## Ga7As2Sb5 (Cm), neutral V_Sb (site 1 of 5), 42 atoms per supercell
GGA-PBEsol results
calculated energy of the lowest unoccupied state relative to the highest occupied state: 0.000 eV

## Al6Ir5Fe (Cmmm)
r²SCAN results
bulk elastic modulus: 244 GPa

## CdP6N12H4 (Cmce)
r²SCAN results
energy above the convex hull: 0.0 meV atom⁻¹
E_coh: 4.33 eV per atom
density: 3.40 g/cm^3

## BaIrF6 (R-3), neutral Ba vacancy, Ba-rich
r²SCAN results
E_form: 10.5 eV

## Sn3Pt12Mn (P4/mmm)
r²SCAN results
Drude plasma energy ħΩ_p: 2.54 eV
Fermi velocity v_F (rms): 2.83 ×10⁵ m/s
ρλ: 24.2 ×10⁻¹⁶ Ω m²
minimum plasma energy ħω_p: 1.45 eV
largest principal value of ω_p: 2.94 eV
product of resistivity and electron mean free path along the most favourable axis: 18.9 ×10⁻¹⁶ Ω m²

## TiHfSr2O6 (P4/mmm), at a pressure of 5 GPa
HSE results
lattice parameter a: 3.985 angstrom
unit-cell edge length c: 7.901 angstrom
density: 6.586 g/cm^3
average nearest-neighbor distance: 2.113 angstrom
shortest Sr–neighbor distance in the first coordination shell: 2.743 angstrom
longest Sr–neighbour distance in the first coordination sphere: 2.870 angstrom

## YBiCoO6 (P21/c)
r²SCAN+U+rVV10 results
maximum on-site magnetic moment: 2.99 μB
μ_0M_s: 0.00 T
magnetic energy difference ΔE = E_other − E_FM (lowest-energy other order): -66 meV per magnetic atom

## CrCaP2O7 (P-1)
r²SCAN+U results
u_rms(P) along a at 298 K: 0.070 angstrom
square root of the b-axis mean-square displacement of P at 298 K: 0.067 angstrom
rms displacement of P along c at 298 K: 0.078 angstrom
u_rms(O) along a at 298 K: 0.093 angstrom
square root of the b-axis mean-square displacement of O at 298 K: 0.090 angstrom
rms displacement of O along c at 298 K: 0.105 angstrom

## CuYOSe(001) surface (P4/nmm), terminated by half a layer of Cu over Se
r²SCAN results
γ_surf: 0.7 J m⁻²

## HoLiP4O12 (C2/c)
r²SCAN results
avg. Bader charge (Li): 0.91 e
avg. Bader charge (Ho): 2.38 e
avg. Bader charge (P): 3.89 e
avg. Bader charge (O): -1.57 e

## In3Sc2YSe6 (C2/m)
r²SCAN with spin–orbit coupling results
remark: The undoped crystal's own electrons and holes change the coefficient by 10 μV/K or more up to 10¹⁸ per cm³ at 600 K and up to 10¹⁹ at 900 K, and the second set's often at heavier doping and lower temperature too. Those values hang on the gap, and on giving electrons and holes the same relaxation time. r2SCAN usually makes a gap too narrow
intrinsic conductivity normalised by the relaxation time τ at 300 K: 0.00048 ×10¹⁸ per Ω m s
intrinsic conductivity normalised by the relaxation time τ at 600 K: 0.11 ×10¹⁸ per Ω m s
intrinsic conductivity normalised by the relaxation time τ at 900 K: 0.84 ×10¹⁸ per Ω m s

## Zn3Rh4W (P4/mmm)
r²SCAN results
spectral reflectance R(λ) at 450 nm: 58 %
spectral reflectance R(λ) at 550 nm: 56 %
spectral reflectance R(λ) at 633 nm: 54 %
spectral reflectance R(λ) at 650 nm: 53 %

## Au2MgO4 (I4_1/a)
HSE results
high-frequency dielectric constant ε_∞: 6.12
refractive index: 2.47
optical birefringence: 0.308
optical reflectivity at photon energies below E_g: 0.180
clamped-ion polarisability: 12.5 Å³ per formula unit

## NbWSSe3 (P3m1)
r²SCAN+D3(BJ) results
atomic volume: 21 Å³ per atom

## TiTa3P6O24 (P1)
r²SCAN+U results
bulk elastic modulus: 73 GPa

## FeTb7I12 (R-3)
r²SCAN+rVV10 results
avg. Bader charge (Tb): 1.54 e
avg. Bader charge (Fe): -2.49 e
avg. Bader charge (I): -0.69 e